r2SCAN+rVV10 gives Cd5P2I4 (C222) a bulk modulus B of 28 GPa.